Computed values

[r²SCAN] In3Cu5O4 (P2): unit cell volume = 197.7 Å³, number of atoms in the cell = 12
[PET-OMAD-S (machine-learned potential)] ZnSiN2 (R3m): unit-cell volume (hexagonal axes, 12 atoms) = 125.6 Å³, volume per atom = 10.46 Å³
[LDA] YScGaN3 (Cmmm): unit cell volume (Z = 4) = 279.3 Å³
[HSE06] MgCdZn2Se2S2 (C2): cell volume V (16 atoms) = 377.0 Å³
[EAM (force field)] PtAgCuNi (Pmmm): cell volume V (4 atoms) = 53.78 Å³, volume per atom = 13.45 Å³
[BLYP] Ni2NbAl (Fm-3m): unit cell volume (16 atoms) = 223.2 Å³
[r²SCAN] Tm3Cu4Sn4 (C2/m): unit cell volume (Z = 2) = 438.2 Å³
[PBEsol] Pb2GeSe3 (P3m1): cell volume V = 311.5 Å³, number of atoms in the cell = 12, volume per atom = 25.96 Å³